According to r²SCAN+U, ZnMoO4 [C2/m] has a cell volume V of 643.2 Å³ and a number of formula units Z of 8.
According to PBE, Ta<sub>2</sub>Cu<sub>2</sub>P<sub>3</sub>Cl<sub>3</sub> [Amm2] has a unit cell volume (20 atoms) of 363.4 Å³ and a volume per atom of 18.17 Å³.
According to PET-OMat-S (machine-learned potential), SnC [P6<sub>3</sub>mc] has a volume of the conventional unit cell of 131.2 Å³, a number of atoms in the cell of 8 and a volume per atom of 16.40 Å³.
At the PBEsol level, Zn4STe3 [R3m] shows a unit cell volume (hexagonal axes) of 617.0 Å³ and a number of formula units Z of 3.
According to PBEsol, ordered AlAs<sub>0.75</sub>P<sub>0.25</sub> [Pm-3m] has a volume of the unit cell (8 atoms) of 140.6 Å³.
At the LDA level, In<sub>2</sub>AlGaN<sub>4</sub> [Pmm2] shows a volume of the unit cell of 101.4 Å³ and a number of atoms in the cell of 8.
At the r2SCAN level, Fe<sub>2</sub>CoMgB [P4/mmm] shows a volume of the conventional unit cell of 59.87 Å³ and a number of formula units Z of 1.
At the PBEsol level, TaVSi<sub>2</sub> [Pmm2] shows a volume of the unit cell (Z = 1) of 57.11 Å³ and a volume per atom of 14.28 Å³.